Computed values

Calculations on RhZrMg in Pnma with r2SCAN meta-GGA yield a bare intraband plasma frequency ħω_p of 3.42 eV, a lowest of the three principal unscreened plasma energies of 2.64 eV, a lowest-energy plasmon of 13.46 eV, a total solar absorptance of an opaque surface of 40 %, a fraction of daylight transmitted by a 10-nm-thick film of 23 % and a spectral width of the hyperbolic regime of 0.00 eV.
Calculations on Sn2Sr6O in P-3m1 with DFT (PBEsol) yield an E_form of -1.02 eV per atom.
Calculations on a-C57H25Si18 (ρ = 2.700 g/cm³) with r2SCAN+rVV10 (remark: a learned potential made the glass) yield a modulus of elasticity of 274.592 GPa, a mean nearest-neighbour bond distance of 1.727 Å, a formation energy of 0.358 eV per atom and a mean normal stress (positive in compression) of 14.491 GPa.
Calculations on PdAs2F12 in P-1 with r2SCAN+rVV10 yield an elastic modulus c11 of 67.4 GPa, an elastic modulus c12 of 10.7 GPa, an elastic modulus c13 of 12.6 GPa, an elastic modulus c22 of 22.7 GPa, an elastic modulus c23 of 17.7 GPa and an elastic modulus c33 of 38.4 GPa.
Calculations on tungsten diboride in Pmmn with r2SCAN meta-GGA yield a real dielectric function ε_1(633 nm) of 8.3 and an imaginary part of the relative permittivity at 633 nm of 20.
Calculations on R-3m CdCl2(0001) on F-43m AlAs(111)A with r2SCAN+rVV10 with HSE06 band edges yield a valence band step from AlAs to CdCl2 of -2.12 eV and a conduction band step from AlAs to CdCl2 of 0.764 eV.
Calculations on CoFe2B2 in Immm with r2SCAN meta-GGA yield a B-site V_zz of 0.43 ×10²¹ V/m², a boron electric field gradient (EFG) asymmetry parameter of 0.39, a B quadrupolar coupling constant C_Q (absolute value) of 0.426 MHz and a highest B NQR frequency of 0.218 MHz.
With r2SCAN+rVV10 with HSE06 band edges, we obtain for TiN(001) on Li3PO4(110) (lithiophosphate structure) an electron injection barrier of 2.96 eV.
Calculations on CuGaC4N4 in P-43m (+0.75% uniaxial strain along [111]) with DFT (PBEsol) yield a total energy per atom referenced to zero strain of 0.068 meV per atom and a uniaxial stress (tension positive) of 0.151 GPa.
With DFT (PBEsol), we obtain for a (11-20) slab of MoNbHf2C4 in R3m (6.4 Å slab) a N(E) within ~0.2 eV of E_F of 0.440 states/eV per atom.
Calculations on BiGaCo2Nb2 in I-42d with HSE06 hybrid DFT yield a calculated band-gap energy of 1.31 eV.
Calculations on Rb3SbTe4 in R3c (spin polarisation off) with r2SCAN+rVV10 yield an E_form of -0.81 eV per atom.
With r2SCAN shifted to the HSE06 gap, we obtain for CsEuSe2O8 in R-3 a refractive index for 589 nm light polarised normal to the c axis of 1.65 and a c-axis refractive index at 589 nm of 1.68.
With r2SCAN meta-GGA, we obtain for Mn2Ti6Hf in C2/m an elastic modulus c46 of -6.0 GPa.
Calculations on a (10-2) slab of Al9Fe2 in P2_1/c with r2SCAN meta-GGA yield a surface energy γ of 1.44 J m-2.
Calculations on RuLa2Si in R3m with r2SCAN+rVV10 yield a μ_0M of 0.019 T and a DOS spin polarization at E_F of 23 %.
Calculations on the Ga vacancy (V(Ga)) in GaMg2SbN4 in Pmn2_1 with r2SCAN with HSE06 band edges (remark: further charges may be stable) yield an emission FWHM at 300 K for hole capture in charge state -1 of 0.42 eV.
Calculations on electrons in the conduction band of InSe3 in P1 with r2SCAN + spin-orbit coupling (remark: The undoped crystal's own electrons and holes change the coefficient by 10 μV/K or more up to 10¹⁸ per cm³ at 900 K, and the second set's often at heavier doping and lower temperature too. Those values hang on the gap, and on giving electrons and holes the same relaxation time. r2SCAN usually makes a gap too narrow. HSE06 gives these bands a gap of 1.38 eV) yield a (S²σ/τ)_max at T = 300 K of 5.8 ×10¹⁰ W/(m K² s), a (S²σ/τ)_max at T = 600 K of 17 ×10¹⁰ W/(m K² s) and a (S²σ/τ)_max at T = 900 K of 27 ×10¹⁰ W/(m K² s).
Calculations on B on the In site (B(In)) in bixbyite indium oxide in Ia-3 (24d site (0.28, 0, 0.25)) with r2SCAN with HSE06 band edges yield an ε(+3/+2) − E_v of 0.55 eV, an E_c − ε(+3/+2) of 2.04 eV, an ε(+1/0) − E_v of 1.08 eV and an E_c − ε(+1/0) of 1.52 eV.
Calculations on CsPb2F5 in I4/mmm with HSE06 hybrid DFT yield a calculated band-gap energy of 4.77 eV.
Calculations on Yb on the Y site (Yb(Y)) in a-O60Y40 with HSE06 hybrid DFT (remark: this method failed its lab check; a learned potential made the glass) yield a standard deviation of the (0/-1) charge transition level above the VBM across sites of 0.18 eV.
With r2SCAN meta-GGA, we obtain for a (100) slab of ordered RbK0.125Na1.875SbSe4 in I-4 a surface energy γ of 0.32 J m-2.
With r2SCAN+D3(BJ), we obtain for YSeI in Pmmn (-3% biaxial strain in the (001) plane, other dimensions held) a min. optical phonon freq. at Γ (imag. as negative) of 40.48 cm^-1.
Calculations on the Ca interstitial (Ca(i)) in a-O60Al40 with HSE06 hybrid DFT (remark: this method failed its lab check; a learned potential made the glass) yield a standard deviation of the (+1/0) charge transition level above the VBM across sites of 0.41 eV.
With r2SCAN+rVV10, we obtain for AgKSeCl6 in P312 a band center ε_3p − E_VBM of occupied Cl states of -2.46 eV.
Calculations on TiFe2Ba3O9 in P-3m1 with r2SCAN+U yield an E_form of -2.56 eV per atom.
With DFT-LDA, we obtain for Sn2SiSSe5 in P3m1 an E_form of -0.33 eV per atom.
With r2SCAN meta-GGA, we obtain for PtCaBa2O6 in Fm-3m a compression modulus of 121 GPa.
Calculations on PbIn2HgI3Cl in P-1 (ordered, space group P1, 47% unlike pairs) with r2SCAN meta-GGA yield a directional harmonic mean hole mass ⟨1/m_h*⟩⁻¹ of 0.417 mₑ and an energy relative to the Cm ordering with 42% unlike pairs of 11.37 meV per atom.
Calculations on Ag3NbTe2S2 in Cmm2 with r2SCAN+rVV10 yield a S-site V_zz of -4.01 ×10²¹ V/m², a sulfur electric field gradient (EFG) asymmetry parameter of 0.15, a S quadrupolar coupling constant C_Q (absolute value) of 6.73 MHz and a highest S NQR frequency of 3.38 MHz.
With r2SCAN+rVV10, we obtain for C2H18CdN2O12S2 in P-1 an electron effective mass m_n* (density of states) of 0.84 mₑ, a N_C (300 K) of 1.9e+19 cm⁻³, a CB1–CB2 separation of 2.19 eV, a m_h* of 8.0 mₑ, a m_h* (DOS) of 9.1 mₑ and an effective density of states in the valence band at 300 K of 6.9e+20 cm⁻³.
With r2SCAN meta-GGA, we obtain for URhS3 in Pnma a plasma frequency of 1.11 eV, a v_F,rms of 1.54 ×10⁵ m/s, a ρλ of 67.8 ×10⁻¹⁶ Ω m², a smallest principal plasma frequency of 0.57 eV, a largest intraband plasma frequency of 1.35 eV and a ρ × λ (best axis) of 44.5 ×10⁻¹⁶ Ω m².